DFT results

[DFT-r2SCAN] La₃Mn₂C₆ (P6₃/m): principal component of the electric field gradient at the lanthanum site = 4.10 ×10²¹ V/m², quadrupole asymmetry parameter for lanthanum = 0.53, La quadrupolar coupling constant CQ (absolute value) = 20.4 MHz, highest zero-field quadrupole resonance frequency of the La nuclei = 4.25 MHz